trigonal Ti$_2$N$_2$S in P$\bar{3}$m1, trigonal / HSE06 / volume of the conventional unit cell (5 atoms) 59.65 Å³
Al2B3N5 in C2 / PBEsol / unit-cell volume (Z = 2) 150.8 Å³
rhombohedral Ta$_3$C$_2$ in R$\bar{3}$m, rhombohedral / r2SCAN / unit cell volume (hexagonal axes, 15 atoms) 190.7 Å³
CsRbRu2O8 in C2/m / r2SCAN / cell volume 467.8 Å³ / number of formula units Z 2
orthorhombic InGaS$_2$Se in Cmc2$_1$, orthorhombic / MACE-MPA-0+D3(BJ) (machine-learned potential) / volume of the unit cell (Z = 4) 460.6 Å³
orthorhombic Ta$_3$VWCr in Imm2, orthorhombic / HSE06 / unit cell volume 378.5 Å³ / number of atoms in the cell 24 / volume per atom 15.77 Å³
trigonal YTlGeBr$_6$ in P312, trigonal / mBEEF / unit cell volume (Z = 1) 333.3 Å³ / volume per atom 37.03 Å³
orthorhombic Cu$_2$CdGeS$_2$Te$_2$ in Fmm2, orthorhombic / PBEsol / cell volume 749.7 Å³ / number of atoms in the cell 32
hexagonal NaSrSb in P6$_3$/mmc, hexagonal / MACE-MPA-0 (machine-learned potential) / volume of the unit cell (6 atoms) 188.2 Å³
trigonal LiCrF$_4$ in P3, trigonal / r2SCAN+U / volume of the unit cell 188.3 Å³ / number of atoms in the cell 18
MnSiO$_3$ clinopyroxene / vdW-DF3-opt2 / unit cell volume 464.4 Å³ / number of atoms in the cell 40 / volume per atom 11.61 Å³
antiperovskite La$_3$AlN in Pm$\bar{3}$m, cubic / MACE-MPA-0 (machine-learned potential) / volume of the conventional unit cell 129.5 Å³ / number of atoms in the cell 5
Ag2HfAs2 in P-3m1 / PBEsol / unit-cell volume (Z = 1) 96.79 Å³ / volume per atom 19.36 Å³
orthorhombic TaCoNi in Cmcm, orthorhombic / HISS / volume of the unit cell (12 atoms) 150.1 Å³
monoclinic MoPdSe$_4$ in P2$_1$/c, monoclinic / HISS / unit-cell volume (12 atoms) 237.3 Å³
cubic Mn$_{11}$Fe$_{12}$C$_6$ in Fm$\bar{3}$m, cubic / PBE / unit cell volume (116 atoms) 1116 Å³